{"formula": "Pt2CuGa", "sg": "Fm-3m", "xc": "DFT (r2SCAN)", "total magnetic moment [μB per formula unit]": 0.00}
{"formula": "Np2Pt2In", "sg": "P4/mbm", "xc": "DFT (PBEsol)", "remark": "not the ground state", "total magnetic moment [μB per formula unit]": 7.36}